Computed values

compound	space group	case	method	result
C$_{4}$H$_{4}$ClCuN$_{2}$S	P$\bar{1}$, No. 2	-	r2SCAN+rVV10	hole effective mass at 10° from the b axis 17 m0; effective hole mass along a direction tilted 18° from the normal to the b–c plane 29 m0
MnRhTiS$_{4}$	Cm, No. 8	-	DFT (r2SCAN)	bulk modulus K 79 GPa
orthorhombic La$_{2}$CuO$_{4}$	-	-	TM	DOS near E$_{F}$ (about ±0.4 eV) 0.157 states/eV per atom
film of CuPd(110) on LaAlO$_{3}$(11$\bar{2}$0)	-	-	r2SCAN+rVV10	equilibrium interface separation d$_{eq}$ 1.81 Å
TlBaScCl$_{6}$	P$\bar{3}$1c, No. 163	-	r2SCAN+rVV10	EFG tensor eigenvalue V$_{zz}$ for Sc 0.199 ×10²¹ V/m²; EFG asymmetry (Sc) 0.00; magnitude of the Sc quadrupole coupling constant 1.06 MHz; maximum scandium nuclear quadrupole resonance (NQR) frequency 0.227 MHz; EFG tensor eigenvalue V$_{zz}$ for Cl 5.04 ×10²¹ V/m²; EFG asymmetry (Cl) 0.69
BiAuOS	P2$_{1}$, No. 4	-	r2SCAN shifted to the HSE06 gap+SOC	n(0) 2.92; ε$_{∞}$ 8.51; refractive index at a wavelength of 589 nm 3.54; long-wavelength birefringence 0.107; optical anisotropy Δn (589 nm) 0.398; photon energy at which the direct absorption coefficient reaches 1 μm⁻¹ 1.84 eV
corundum-type Co$_{4}$Nb$_{2}$O$_{9}$	-	-	r2SCAN+U	heat of formation -2.1 eV per atom
YAgTe$_{2}$	P$\bar{4}$2$_{1}$m, No. 113	neutral Ag vacancy (V$_{Ag}$), Ag-rich chemical potentials	DFT (r2SCAN)	formation energy 0.5 eV